First-principles data

C6H4CdN4S2 (space group P21/m), holes by r2SCAN with spin–orbit coupling -> absolute Seebeck coefficient S(T = 600 K) at doping level N = 1e+18 cm⁻³ 738 μV/K, absolute Seebeck coefficient S(T = 600 K) at doping level N = 1e+19 cm⁻³ 540 μV/K, absolute Seebeck coefficient S(T = 600 K) at doping level N = 1e+20 cm⁻³ 343 μV/K, absolute Seebeck coefficient S(T = 600 K) at doping level N = 1e+21 cm⁻³ 149 μV/K